Simulation summary

Within r²SCAN+rVV10, tetragonal Zn2GeSiAs4 (I-42m) is found to have a conventional cell volume (16 atoms) of 347.6 Å³. Within r²SCAN+rVV10, monoclinic Ag2HgSiTeS3 (Cm) is found to have a conventional cell volume of 379.8 Å³, a number of formula units Z of 2 and a volume per atom of 23.74 Å³.